1. Ni2GeSi [P2_1/m]: DFT-PBE cell volume V (8 atoms) 104.5 Å³
2. Sc2CSb [P6_3/mmc]: rev-vdW-DF2 unit cell volume (Z = 2) 142.6 Å³, volume per atom 17.83 Å³
3. BaGdCl5 [C2/c]: r2SCAN+rVV10 unit cell volume (Z = 4) 716.5 Å³
4. Sc3Te4 [R-3m]: r2SCAN+rVV10 cell volume V (hexagonal axes) 598.5 Å³, number of formula units Z 3
5. BaAuBO3 [Cmcm]: DFT-r2SCAN conventional cell volume (Z = 4) 380.4 Å³
6. ZnSnMgSe3 [P3m1]: DFT-PBEsol unit cell volume (Z = 1) 130.0 Å³
7. MgNaPS4 [I-4]: DFT-r2SCAN cell volume 310.7 Å³, number of formula units Z 2
8. Ir3Mo2V [Pmmm]: DFT-r2SCAN volume of the conventional unit cell 86.40 Å³, number of formula units Z 1, volume per atom 14.40 Å³